DFT results

crystal	symmetry	system	functional	remark	result
AgIn₀.₂₅Bi₀.₇₅Se₂	R-3m, No. 166	random substitutional alloy	r2SCAN	-	heat of mixing -3.4 meV/atom; interaction parameter Ω -0.073 eV per shared site; crystallographic density Dx 7.73 g/cm3; V/V_Vegard − 1 -0.2 %
Ga1.5Al0.5Se3	Cc	random alloy	r2SCAN	-	heat of mixing 1.3 meV/atom; interaction parameter Ω 0.017 eV per shared site; crystallographic density Dx 4.68 g/cm3; V/V_Vegard − 1 -0.2 %
Cu₀.₂₆₇Pd₀.₇₃₃RhO₂	R-3m, No. 166	random substitutional alloy	r2SCAN	-	heat of mixing 15.1 meV/atom; interaction parameter Ω 0.309 eV per shared site; spin magnetisation per atom 0.01 μB per atom; crystallographic density Dx 7.98 g/cm3; V/V_Vegard − 1 0.2 %
Y₀.₅Ca₀.₅TiO₃	Pnma, No. 62	random substitutional alloy	r2SCAN+U	-	heat of mixing -2.8 meV/atom; interaction parameter Ω -0.056 eV per shared site; spin magnetisation per atom 0.10 μB per atom; crystallographic density Dx 4.66 g/cm3; V/V_Vegard − 1 0.2 %
Ti(Te₀.₇₄₂₅S₀.₂₅₇₅)₂	P-3m1, No. 164	random substitutional alloy	r2SCAN+rVV10	-	heat of mixing 11.6 meV/atom; interaction parameter Ω 0.091 eV per shared site; crystallographic density Dx 5.44 g/cm3; V/V_Vegard − 1 3.1 %
LaTi₀.₇₅Rh₀.₂₅O₃	Pnma, No. 62	random substitutional alloy	r2SCAN+U	-	heat of mixing -19.9 meV/atom; interaction parameter Ω -0.529 eV per shared site; spin magnetisation per atom 0.00 μB per atom; crystallographic density Dx 6.47 g/cm3; V/V_Vegard − 1 1.4 %
In2Si1.8Ge0.2O7	C2/m	random alloy	r2SCAN	-	heat of mixing 1.8 meV/atom; interaction parameter Ω 0.108 eV per shared site; crystallographic density Dx 5.08 g/cm3; V/V_Vegard − 1 0.0 %
Zr0.25Ti0.75Si	Pnma	random alloy	r2SCAN	-	heat of mixing 30.4 meV/atom; interaction parameter Ω 0.324 eV per shared site; crystallographic density Dx 4.64 g/cm3; V/V_Vegard − 1 0.7 %
(In₀.₁₀₄Ga₀.₈₉₆)₂O₃	R-3c, No. 167	random substitutional alloy	r2SCAN	-	heat of mixing 19.7 meV/atom; interaction parameter Ω 0.529 eV per shared site; crystallographic density Dx 6.57 g/cm3; V/V_Vegard − 1 0.2 %
CaMo0.5Se0.5O4	I41/a	random alloy	r2SCAN	-	heat of mixing 0.0 meV/atom; interaction parameter Ω 0.001 eV per shared site; crystallographic density Dx 4.18 g/cm3; V/V_Vegard − 1 0.1 %
ZrGe₀.₁Si₀.₉O₄	I4₁/a, No. 88	random substitutional alloy	r2SCAN	-	heat of mixing 1.7 meV/atom; interaction parameter Ω 0.115 eV per shared site; crystallographic density Dx 5.24 g/cm3; V/V_Vegard − 1 0.0 %
(Fe₀.₃₇₅Ga₀.₆₂₅)₂O₃	R-3c, No. 167	random substitutional alloy	r2SCAN+U	-	heat of mixing 18.6 meV/atom; interaction parameter Ω 0.198 eV per shared site; crystallographic density Dx 5.96 g/cm3; V/V_Vegard − 1 0.4 %
SrAl₃In	I4/mmm, No. 139	random substitutional alloy	r2SCAN	-	heat of mixing 16.4 meV/atom; interaction parameter Ω 0.109 eV per shared site; crystallographic density Dx 3.96 g/cm3; V/V_Vegard − 1 -0.3 %
Hf₀.₂₅Zr₀.₇₅O₂	Pbca, No. 61	random substitutional alloy	r2SCAN	-	heat of mixing 0.3 meV/atom; interaction parameter Ω 0.005 eV per shared site; crystallographic density Dx 7.14 g/cm3; V/V_Vegard − 1 0.0 %
Cu₂Zn₀.₇₅Mn₀.₂₅SiSe₄	Pmn2₁, No. 31	random substitutional alloy	r2SCAN	-	heat of mixing 0.4 meV/atom; interaction parameter Ω 0.015 eV per shared site; spin magnetisation per atom 0.00 μB per atom; crystallographic density Dx 5.21 g/cm3; V/V_Vegard − 1 0.0 %
ScGeSi (Si content 76.7%)	Cmcm, No. 63	random substitutional alloy	r2SCAN	-	heat of mixing 3.4 meV/atom; interaction parameter Ω 0.038 eV per shared site; crystallographic density Dx 3.79 g/cm3; V/V_Vegard − 1 0.0 %
Pd0.254Au0.746	Fm-3m	random alloy	r2SCAN	-	heat of mixing -75.1 meV/atom; interaction parameter Ω -0.397 eV per shared site; spin magnetisation per atom 0.00 μB per atom; crystallographic density Dx 17.18 g/cm3; V/V_Vegard − 1 -0.2 %
Pb₀.₇₃₃Zn₀.₂₆₇Te	Fm-3m, No. 225	random substitutional alloy	r2SCAN+rVV10	The cell didn't keep the structure that is given, since its atoms moved up to 1.1 Å from their sites, so its values are those of a distorted form	heat of mixing 20.1 meV/atom; interaction parameter Ω 0.206 eV per shared site; crystallographic density Dx 7.56 g/cm3; V/V_Vegard − 1 5.5 %
(In₀.₇₅La₀.₂₅)₂O₃	Ia-3, No. 206	random substitutional alloy	r2SCAN	-	heat of mixing 69.4 meV/atom; interaction parameter Ω 0.926 eV per shared site; crystallographic density Dx 6.72 g/cm3; V/V_Vegard − 1 0.0 %
Nb₀.₂₅Mn₀.₇₅NiP	Pnma, No. 62	random substitutional alloy	r2SCAN	-	heat of mixing 9.6 meV/atom; interaction parameter Ω 0.153 eV per shared site; crystallographic density Dx 6.95 g/cm3; V/V_Vegard − 1 1.1 %
InGaSe (In content 37.5%)	P6₃/mmc, No. 194	random substitutional alloy	r2SCAN+rVV10	-	heat of mixing 13.5 meV/atom; interaction parameter Ω 0.115 eV per shared site; crystallographic density Dx 5.20 g/cm3; V/V_Vegard − 1 0.3 %
V₃Si₀.₂₅Sn₀.₇₅	Pm-3n, No. 223	random substitutional alloy	r2SCAN	-	heat of mixing 23.1 meV/atom; interaction parameter Ω 0.492 eV per shared site; spin magnetisation per atom 0.00 μB per atom; crystallographic density Dx 6.94 g/cm3; V/V_Vegard − 1 -1.2 %
GaN₀.₉₇₈Sb₀.₀₂₂	F-43m, No. 216	random substitutional alloy	r2SCAN	-	heat of mixing 58.4 meV/atom; interaction parameter Ω 5.380 eV per shared site; crystallographic density Dx 6.14 g/cm3; V/V_Vegard − 1 -0.1 %
W₀.₈₅Zr₀.₁₅S₂	R3m, No. 160	random substitutional alloy	r2SCAN+rVV10	-	heat of mixing 46.3 meV/atom; interaction parameter Ω 1.090 eV per shared site; crystallographic density Dx 6.97 g/cm3; V/V_Vegard − 1 -1.0 %